RbMnP3O9 (No. 146); r2SCAN+U; volume of the conventional unit cell (hexagonal axes): 686.7 Å³; number of atoms in the cell: 42
Ca5AuZn4 (P4/mmm); r2SCAN; unit cell volume: 242.4 Å³; number of formula units Z: 1
Cs2ZnGe3S8 (No. 14); B3LYP (remark: it relaxed far from the starting structure); unit-cell volume: 1832 Å³; number of formula units Z: 4
CdSiP2 (Pna21); HSE06; cell volume: 341.1 Å³; number of formula units Z: 4
GaB5N5P (No. 156); LDA; volume of the unit cell: 117.4 Å³; number of formula units Z: 1
Sr3In2Sn intermetallic (No. 65); r2SCAN; volume of the unit cell (12 atoms): 399.2 Å³
cesium lanthanum sulfide (CsLaS2) (No. 166); PBEsol; volume of the conventional unit cell (hexagonal axes): 377.7 Å³; number of formula units Z: 3
Ir2PdZn8 intermetallic (No. 65); r2SCAN; unit cell volume (22 atoms): 326.3 Å³; volume per atom: 14.83 Å³
indium bismuth phosphide (In2BiP) (No. 122); r2SCAN; unit cell volume (Z = 4): 503.0 Å³; volume per atom: 31.44 Å³
Y6Hg2AlIn3 intermetallic (No. 107); PET-MAD-S 1.6 (machine-learned potential); unit cell volume: 617.7 Å³; number of atoms in the cell: 24
Fe2RuO5 (P-3c1); r2SCAN+U; volume of the unit cell (48 atoms): 491.0 Å³
Co2PtAl intermetallic (No. 47); PBEsol; unit cell volume: 48.94 Å³; number of formula units Z: 1
W2Mo2SeTe7 (No. 6); rev-vdW-DF2; unit-cell volume: 298.0 Å³; number of formula units Z: 1; volume per atom: 24.83 Å³
aluminum sulfide (AlS) (No. 58); r2SCAN; cell volume V: 184.7 Å³; number of atoms in the cell: 8
In2B2N3As (No. 25); HSE06; volume of the conventional unit cell (8 atoms): 110.5 Å³
SnAs (P63/mmc); r2SCAN+D3(BJ); conventional cell volume (Z = 2): 95.08 Å³
Cs2Lu4Ga4Hf4O21 (No. 143); r2SCANh; cell volume: 565.2 Å³; number of formula units Z: 1
Sr2Pt4SbAs3 (No. 115); r2SCAN; unit cell volume: 208.9 Å³; number of formula units Z: 1; volume per atom: 20.89 Å³
AgCu3 intermetallic (No. 129); EAM (force field); unit cell volume: 108.6 Å³; number of atoms in the cell: 8; volume per atom: 13.58 Å³
Al2PSb (No. 160); MACE-MPA-0+D3(BJ) (machine-learned potential); unit-cell volume (hexagonal axes): 577.3 Å³; number of formula units Z: 6
Zn3IrAu2 intermetallic (No. 123); MACE-MPA-0 (machine-learned potential); cell volume V: 92.33 Å³; number of formula units Z: 1
Ga8Te3Se3S2 (Pm); PET-OMAD-S+D3(BJ) (machine-learned potential); conventional cell volume (16 atoms): 385.3 Å³
lanthanum palladium germanide (LaPd3Ge) (No. 74); SOGGA; unit cell volume: 382.1 Å³; number of formula units Z: 4
Cs8Sm8Ge7SiSe32 (No. 1); HSEsol; unit cell volume: 1727 Å³; number of formula units Z: 1; volume per atom: 30.84 Å³